Computed values

C13H11Br2N2Sb (Cm, #8), (001) plane strained biaxially by -0.8% | r2SCAN (remark: doubtful) | directionally averaged hole effective mass (harmonic mean) 4.403 m_e